formula & space group & functional & result \\
\hline
SrLaPt2As2 & P-3m1 & PET-OMat-S (machine-learned potential) & cell volume V (6 atoms) 141.5 Å³ \\
Mg3Si4H4Br6 & P-3m1 & r2SCAN+rVV10 & conventional cell volume 371.3 Å³; number of atoms in the cell 17 \\
BaPr₂CoS₅ & I4/mcm, No. 140 & DFT-PBE & unit cell volume 846.4 Å³; number of atoms in the cell 36 \\
AuNi₃ & R3̄m, No. 166 & DFT-PBEsol & unit cell volume (hexagonal axes) 148.4 Å³; number of atoms in the cell 12 \\
PtAg₂CuAl₄ & P3m1, No. 156 & DFT-PBEsol & unit cell volume (Z = 1) 125.4 Å³ \\
Ru₂ZrAl & P4/mmm, No. 123 & DFT-r2SCAN & cell volume V (4 atoms) 61.40 Å³ \\
Ag₃Cu₇ & P4mm, No. 99 & DFT-r2SCAN & volume of the unit cell (Z = 1) 132.3 Å³; volume per atom 13.23 Å³ \\
LiF & P63/mmc & DFT-r2SCAN & unit cell volume 37.28 Å³; number of atoms in the cell 4 \\
HoPt₇Ge₂ & I4/mmm, No. 139 & DFT-r2SCAN & cell volume 334.8 Å³; number of atoms in the cell 20 \\
Tl₂BaMnCl₆ & P2₁/c, No. 14 & r2SCAN+U+rVV10 & unit cell volume 586.0 Å³; number of atoms in the cell 20 \\
YPd2Si2 & I4/mmm & DFT-r2SCAN & volume of the conventional unit cell (10 atoms) 170.3 Å³ \\
CaLa3Te4 & Pm-3m & r2SCAN+rVV10 & unit cell volume 267.0 Å³; number of formula units Z 1 \\